{"formula": "Y3Sb/a-HfO2 stack", "xc": "r2SCAN meta-GGA", "remark": "a learned potential made the glass; this method failed a lab check: effective work function on HfO₂", "effective work function [eV]": 3.274}
{"formula": "crystalline ScWC2/a-ZrO2 stack, interfacial oxygen 2 nm⁻²", "xc": "r2SCAN meta-GGA", "remark": "a learned potential made the glass; this method failed its lab check", "effective work function [eV]": 3.756}
{"formula": "crystalline TaTi/a-Al2O3 stack, interfacial oxygen 4.5 nm⁻²", "xc": "r2SCAN meta-GGA", "remark": "a learned potential made the glass; this method failed its lab check", "effective work function [eV]": 3.870}
{"formula": "crystalline Ti3HfC4/a-HfO2 stack, interfacial oxygen 7 nm⁻²", "xc": "r2SCAN meta-GGA", "remark": "a learned potential made the glass; this method failed its lab check", "effective work function [eV]": 3.776}
{"formula": "Ba3Ir/a-Al2O3 stack", "xc": "r2SCAN meta-GGA", "remark": "a learned potential made the glass; this method failed a lab check: effective work function on HfO₂", "effective work function [eV]": 3.28}
{"formula": "CuTi on amorphous ZrO2", "xc": "r2SCAN meta-GGA", "remark": "a learned potential made the glass; this method failed a lab check: effective work function on HfO₂", "effective work function [eV]": 3.79}
{"formula": "largely disordered NiTa/a-HfO2 stack, interfacial oxygen 2 nm⁻²", "xc": "r2SCAN meta-GGA", "remark": "a learned potential made the glass; this method failed its lab check", "effective work function [eV]": 4.119}
{"formula": "crystalline Os3Ta on amorphous HfSiO4", "xc": "r2SCAN meta-GGA", "remark": "a learned potential made the glass; this method failed its lab check", "effective work function [eV]": 4.778}